First-principles data

Q: What does optB86b-vdW give for orthorhombic Nb3C (Cmcm) (cell parameters taken from V3C)?
A: The theoretical Eg is 0.00 eV.